[PET-MAD-S 1.6 (machine-learned potential)] D022 niobium trialuminide: cell volume (8 atoms) = 126.1 Å³
[r²SCAN+U] Zn2Ti2O5 (space group C2/m, #12): unit cell volume (Z = 4) = 428.8 Å³
[r²SCAN+rVV10] Na2Sn2O3 (space group I2_13, #199): unit-cell volume (28 atoms) = 450.0 Å³, volume per atom = 16.07 Å³
[DFT-PBEsol] In3NP2 (space group P3m1, #156): volume of the conventional unit cell (12 atoms) = 262.2 Å³
[PET-OMAD-S (machine-learned potential)] Si2CGe (space group I-42d, #122): unit cell volume = 236.1 Å³, number of formula units Z = 4
[DFT-r2SCAN] LiIn2AsS2 (space group I-4m2): unit-cell volume (Z = 2) = 294.9 Å³, volume per atom = 24.57 Å³
[DFT-r2SCAN] Ni6Sn2Si (space group P-62m, #189): volume of the conventional unit cell (9 atoms) = 118.4 Å³
[PET-OMat-S+D3(BJ) (machine-learned potential)] TaVO5 (space group Pnma): volume of the unit cell (Z = 4) = 472.6 Å³
[DFT-r2SCAN] BaPt5Sn3 (space group Cmcm, #63): unit cell volume (36 atoms) = 783.4 Å³, volume per atom = 21.76 Å³
[MACE-MPA-0 (machine-learned potential)] RuNi8 (space group I4/mmm, #139): unit cell volume (18 atoms) = 203.9 Å³
[DFT-r2SCAN] EuPtSi (space group Pnma, #62): conventional cell volume = 235.1 Å³, number of atoms in the cell = 12, volume per atom = 19.59 Å³
[vdW-DF2] Cd2Zn3S4Se (space group I-4m2, #119): conventional cell volume = 495.1 Å³, number of formula units Z = 2, volume per atom = 24.76 Å³
[WC] HfIn6 (space group Fm-3m, #225): volume of the unit cell (28 atoms) = 682.3 Å³, volume per atom = 24.37 Å³
[DFT-PBEsol] Sc3RhGaAl2SnGe (space group Imm2, #44): cell volume (36 atoms) = 646.6 Å³
[DFT (LDA)] B5P2As2Sb (space group R3m): volume of the unit cell (hexagonal axes) = 406.5 Å³, number of atoms in the cell = 30
[r²SCAN+rVV10] AuGeTe (space group Pmn2_1, #31): cell volume V (Z = 2) = 153.5 Å³, volume per atom = 25.58 Å³
[r²SCAN+rVV10] barium dibromide (BaBr2) (space group P-6, #174): cell volume V (27 atoms) = 902.9 Å³
[DFT-r2SCAN] ordered Ta1.5Nb0.5Os2Ga (space group R-3m, #166): unit cell volume (hexagonal axes) = 465.6 Å³, number of atoms in the cell = 30
[MACE-MPA-0 (machine-learned potential)] bismuth orthoniobate (BiNbO4) (space group Cmmm, #65): volume of the unit cell = 176.4 Å³, number of atoms in the cell = 12, volume per atom = 14.70 Å³
[PET-OMat-S (machine-learned potential)] ordered Mg0.2Zn0.8S0.2Se0.8 (space group I-4m2, #119): volume of the unit cell (20 atoms) = 470.6 Å³
[SCAN+rVV10] Ag2Al3 (space group I4/mmm, #139): cell volume V (Z = 2) = 163.3 Å³
[r²SCAN+D3(BJ)] Hf2TeSH2Br2 (space group Pm): unit-cell volume (8 atoms) = 156.0 Å³, volume per atom = 19.50 Å³
[DFT-PBEsol] Mn3Fe3Sn2 (space group P4mm, #99): volume of the unit cell (8 atoms) = 106.5 Å³
[DFT-PBEsol] MgZn5SSe5 (space group Pm, #6): unit cell volume = 269.1 Å³, number of atoms in the cell = 12
[optB88-vdW] RhAl3 (space group Pm-3n, #223): unit cell volume (Z = 2) = 120.5 Å³
[DFT-r2SCAN] CaScAgAu (space group P4mm, #99): unit cell volume (Z = 1) = 87.52 Å³, volume per atom = 21.88 Å³
[DFT-PBEsol] YTeO (space group Cmce, #64): unit-cell volume = 483.8 Å³, number of atoms in the cell = 24, volume per atom = 20.16 Å³
[DFT-PBE] SnGeSb2Te5 (space group Cm): unit cell volume = 601.6 Å³, number of formula units Z = 2, volume per atom = 33.42 Å³
[CHGNet 0.3.0 (machine-learned potential)] indium(II) telluride (InTe) (space group Fm-3m, #225): unit cell volume (8 atoms) = 249.1 Å³
[DFT-r2SCAN] RbNiPaS3 (space group Cmcm, #63): volume of the unit cell = 577.0 Å³, number of formula units Z = 4, volume per atom = 24.04 Å³
[DFT (LDA)] K4AsI (space group I4/mmm, #139): cell volume (Z = 2) = 474.7 Å³
[Tersoff (force field)] CSi3 (space group P3m1): volume of the conventional unit cell (4 atoms) = 57.82 Å³